We ran r2SCAN+rVV10 on Cs2InI5 (I4mm) and found that its energy separation between the two highest valence bands is 0.03 eV. We ran HSE06 hybrid DFT on orthorhombic La₂OS₂ (Ibam, #72) and found that its mean atomic volume is 22.4 Å3/atom. When the (103) surface of Al2Ge2O7 (P2/m) is calculated with r2SCAN meta-GGA, the surface energy σ is 1.23 J m-2. We ran r2SCAN meta-GGA on rhombohedral GaAu₂Mg₄ (R3̄m, #166) and found that its C_abs/V of a small sphere in water (400–700 nm) is 10 μm²/μm³ and its C_abs/V of a small sphere in water (700–1350 nm) is 2.8 μm²/μm³. We ran r2SCAN+U on the (110) beta-MnB₄O₇ surface (outermost layer B, subsurface O, from the bulk band edges) and found that its surface EA is 0.65 eV. We ran r2SCAN+rVV10 on triclinic Nd(NH₂SO₃)₃·2H₂O (P1̄, #2) and found that its electron effective mass m* (in-plane) is 2.7 m_e, its electron density-of-states effective mass is 1.6 m_e, its effective density of states for electrons at room temperature is 5e+19 cm⁻³, its energy separation to the next conduction band is 0.04 eV, its effective mass (holes) is 21 m_e and its in-plane hole effective mass is 33 m_e. We ran r2SCAN+U on Tl6NpCl12 (P-1) and found that its energy above the convex hull is 43 meV atom⁻¹ and its ρ is 4.89 g/cm^3. We ran r2SCAN meta-GGA on monoclinic Ni₂KP₂ (C2/m, #12) and found that its interband contribution to ε2 at 3 eV is 5.7 and its interband contribution to ε2 at 5 eV is 4.8. We ran r2SCAN meta-GGA on BaSn3O4 (P-62c) and found that its average partial charge on barium by Bader partitioning is 1.58 e, its average partial charge on tin by Bader partitioning is 1.28 e and its average partial charge on oxygen by Bader partitioning is -1.35 e. We ran HISS+SOC on the (11-20) surface of MgBiO3 (R-3) (5.6 Å film) and found that its theoretical smallest valence-to-conduction band gap at the same k-point is 3.721 eV. We ran r2SCAN meta-GGA on SrCoRhGe2 (I-4m2) (remark: metallic, and in good metals electrons carry most of the heat) and found that its K/G is 1.41, its longitudinal sound velocity is 4.64 km s⁻¹, its transverse wave speed cT is 2.80 km s⁻¹, its average speed of sound is 3.10 km s⁻¹, its TD is 350 K and its amorphous limit of the lattice thermal conductivity is 0.82 W/m·K. When the As_Se defect in monoclinic BaSe₂ (C2/c, #15) is calculated with DD-RSH-CAM, the (1+/0) defect level above the top of the valence band is 0.48 eV, the (1+/0) defect level below the bottom of the conduction band is 1.52 eV, the (0/1−) defect level above the top of the valence band is 1.48 eV and the (0/1−) defect level below the bottom of the conduction band is 0.52 eV. When antiperovskite ZnMn₃N (Pm3̄m, #221) is calculated with r2SCAN+SOC, the net magnetization is 2.06 μ_B/atom. We ran r2SCAN+U on orthorhombic Fe₆OF₁₁ (Amm2, #38) and found that its energy above the convex hull is 16 meV atom⁻¹ and its ρ is 4.31 g/cm^3. When monoclinic C₅H₁₀Br₂O₂ (P2₁/c, #14) is calculated with r2SCAN+rVV10, the C44 is 7.2 GPa, the C55 is 8.6 GPa, the C66 is 7.3 GPa, the C15 is -0.5 GPa, the C25 is 1.4 GPa and the C35 is 1.1 GPa. When the V_H⁰ defect in orthorhombic PdBa₂H₄ (Pnma, #62) (8d site (0.18, 0.5, 0.66), H-rich conditions) is calculated with r2SCAN meta-GGA, the unrelaxed defect formation energy is 1.14 eV and the Δμ_tot is 1 Bohr magnetons.